Calculated properties

* RbLaW2O8 [C2/m]: r2SCAN depth of the self-trapped electron's level 1.76 eV, electron self-trapping energy 0.73 eV